Calculated properties

Compound; Space group; Theory; Result
In₄GaNAs₄; Imm2, no. 44; MACE-MPA-0+D3(BJ) (machine-learned potential); "unit-cell volume 487.0 Å³; number of formula units Z 2; volume per atom 24.35 Å³"
VMn₂Pd₃; Amm2, no. 38; r2SCAN; unit cell volume (12 atoms) 177.1 Å³
PbHgS₂; P3m1, no. 156; PBEsol; "volume of the unit cell 234.7 Å³; number of atoms in the cell 8"
Mn2PF; R-3m; PBE; volume of the unit cell (hexagonal axes, 12 atoms) 179.1 Å³
GaAlN₂; P3m1, no. 156; PBEsol; "unit cell volume 43.68 Å³; number of formula units Z 1"
Ta₇Pt; I4/mmm, no. 139; MACE-MPA-0 (machine-learned potential); conventional cell volume (Z = 2) 284.7 Å³
KLuMg2Pb2; P4/nmm; r2SCAN; unit cell volume (Z = 2) 349.8 Å³
Cs₂BaSi₄; Ima2, no. 46; PBE; conventional cell volume (Z = 8) 2017 Å³
SrCa₂Ni₃Si₆; C2/m, no. 12; MACE-MPA-0 (machine-learned potential); "unit cell volume 430.4 Å³; number of atoms in the cell 24"
K₂TaO₃F; I4mm, no. 107; r2SCAN; "volume of the unit cell 213.8 Å³; number of atoms in the cell 14"
Na3BaSr2As2P; Amm2; r2SCAN+rVV10; volume of the unit cell (18 atoms) 490.0 Å³
rock-salt LiBr; Fm-3m; LDA; "volume of the unit cell 149.7 Å³; number of formula units Z 4"
Mg₂Cr(PO₄)₂; P2₁/c, no. 14; r2SCAN+U; "unit-cell volume 293.8 Å³; number of formula units Z 2; volume per atom 11.30 Å³"
MgCoNi14; Amm2; r2SCAN; "volume of the unit cell (Z = 2) 346.2 Å³; volume per atom 10.82 Å³"
tin diselenide (SnSe₂); I4/mmm, no. 139; LDA; "volume of the conventional unit cell (12 atoms) 283.5 Å³; volume per atom 23.62 Å³"
sodium ferrite (NaFeO₂); Fd3̄m, no. 227; r2SCAN; cell volume V (Z = 16) 663.7 Å³
In₇AlSb₈; F4̄3m, no. 216; HSE06+D3; "unit-cell volume 2090 Å³; number of formula units Z 4; volume per atom 32.66 Å³"
Mg4SbBr5; I41/amd; r2SCAN+rVV10; "cell volume V 1057 Å³; number of atoms in the cell 40; volume per atom 26.43 Å³"
rhombohedral graphite (carbon); -; rev-vdW-DF2; "volume of the unit cell (hexagonal axes, 6 atoms) 52.30 Å³; volume per atom 8.716 Å³"
B1 aluminum nitride; -; PBE; "unit-cell volume (Z = 4) 67.38 Å³; volume per atom 8.422 Å³"
Cu₄S₅; P6₃/mmc, no. 194; PBE; unit cell volume (18 atoms) 314.5 Å³
KF; Fm-3m; PBE; unit cell volume (8 atoms) 158.6 Å³
tetragonal calcium titanate; I4/mcm, no. 140; r2SCAN; "cell volume (20 atoms) 224.9 Å³; volume per atom 11.25 Å³"
Hf₁₀N₁₃; C2/m, no. 12; r2SCAN; cell volume (46 atoms) 607.7 Å³
monoclinic cobalt diarsenide; -; PBEsol; "unit cell volume 180.4 Å³; number of atoms in the cell 12"
Fe₃Rh₂TeSe₁₂; P2/m, no. 10; r2SCAN; cell volume (Z = 1) 345.6 Å³
antimony sulfochloride (SbSCl); C2/m, no. 12; r2SCAN+D4; "unit cell volume 310.1 Å³; number of formula units Z 4"
In₂AlGaP₂As₂; Pm, no. 6; SCAN; unit cell volume (8 atoms) 191.7 Å³
YZn3Al4; P4/mmm; LDA; "unit cell volume (Z = 1) 137.5 Å³; volume per atom 17.19 Å³"
YNbGe; P4/nmm, no. 129; PET-MAD-S 1.6 (machine-learned potential); "conventional cell volume (Z = 2) 128.4 Å³; volume per atom 21.40 Å³"
NaLiGeF₆; P312, no. 149; PET-MAD-S 1.6 (machine-learned potential); "cell volume V (Z = 1) 106.2 Å³; volume per atom 11.81 Å³"
Ti₂GeO₆; C222, no. 21; WC; "cell volume V 340.2 Å³; number of atoms in the cell 18"